Computed values

compound  space group  theory  result
CdZn3O4  I-42m  r²SCAN+rVV10  unit-cell volume 203.0 Å³; number of atoms in the cell 16
Y6Pb3O2  I4/mmm  HSE06  unit-cell volume 542.7 Å³; number of atoms in the cell 22; volume per atom 24.67 Å³
Cs2UI6  Fm-3m  r2SCAN  unit-cell volume (36 atoms) 1740 Å³
VSiW  I4mm  r²SCAN+rVV10  unit-cell volume (6 atoms) 82.16 Å³
Li2RhAlO4  P-3m1  SCAN  unit-cell volume (Z = 1) 85.19 Å³
AlB2-type TaB2  P6/mmm  WC  unit-cell volume 27.25 Å³; number of atoms in the cell 3
Rb2NaIrCl6  I4/m  HSE06  unit-cell volume 534.5 Å³; number of formula units Z 2
NaSr3Ta2O9  P-3m1  MACE-MPA-0 (machine-learned potential)  unit-cell volume 212.8 Å³; number of atoms in the cell 15
Ca2RhPd3Ga4  P-4m2  r2SCAN  unit-cell volume (Z = 1) 185.4 Å³; volume per atom 18.54 Å³
Eu2InGaO5  Ima2  PBE+U  unit-cell volume 543.2 Å³; number of formula units Z 4; volume per atom 15.09 Å³
TlSeO3F  P21/m  LDA  unit-cell volume (12 atoms) 188.3 Å³; volume per atom 15.69 Å³
PtAg  P-3m1  PET-OMAD-S (machine-learned potential)  unit-cell volume 62.62 Å³; number of formula units Z 2; volume per atom 15.66 Å³
CdHgTl2Cl2  P-4m2  LDA  unit-cell volume (6 atoms) 159.1 Å³
NiW  P4/mmm  AM05  unit-cell volume (Z = 1) 25.80 Å³
Ti3In  Pmmn  r2SCAN  unit-cell volume 144.3 Å³; number of formula units Z 2
TiTaC2  R-3m  PBEsol  unit-cell volume (hexagonal axes) 125.6 Å³; number of atoms in the cell 12